Computed values

| Compound | Space group | Method | Result |
|---|---|---|---|
| epsilon-FeSi | - | PBE+D3 | unit cell volume (8 atoms) 85.28 Å³ |
| tetragonal MnZn$_3$ | I4/mmm, tetragonal | r²SCAN | unit cell volume 222.9 Å³; number of atoms in the cell 16; volume per atom 13.93 Å³ |
| monoclinic Ag$_4$PdCuSn$_2$ | Pm, monoclinic | GGA-PBEsol | unit-cell volume (8 atoms) 135.8 Å³ |
| Na2Ni2(SO4)3 | C2/c | r²SCAN+U | unit-cell volume (Z = 4) 903.6 Å³ |